Computed values

Within r2SCAN+rVV10, Cs₃Sr₂USe₆ in No. 12 is found to have an electron effective mass along b of 4.4 m₀, an electron effective mass along a of 10 m₀ and an effective mass of electrons along the ab-plane normal of 22 m₀.
Within DFT (r2SCAN), Y₂TiNbSi₂ in No. 115 is found to have a (ρλ)_max (worst transport axis) of 844 ×10⁻¹⁶ Ω m².